* CaAl2Si2-type As2BaMg2: DFT-r2SCAN unit cell volume 135.2 Å³, number of formula units Z 1
* In4NAs3 [P3m1]: DFT-PBEsol unit-cell volume (8 atoms) 198.0 Å³
* Co2NiPt8 [C2/m]: DFT-r2SCAN cell volume (22 atoms) 315.0 Å³, volume per atom 14.32 Å³
* CsKO3Sn2 [R32]: r2SCAN+rVV10 unit cell volume (hexagonal axes, 21 atoms) 495.0 Å³
* Cl3Gd [Cmcm]: DFT-r2SCAN conventional cell volume (16 atoms) 406.1 Å³, volume per atom 25.38 Å³
* Ba2LaO6Ta [P2_1/c]: DFT-r2SCAN cell volume 323.8 Å³, number of atoms in the cell 20
* CrO6TeZn [P4_2nm]: r2SCAN+U unit-cell volume 188.6 Å³, number of atoms in the cell 18, volume per atom 10.48 Å³
* BPt2 [P4_2/mnm]: DFT-HSE06 volume of the conventional unit cell 79.26 Å³, number of atoms in the cell 6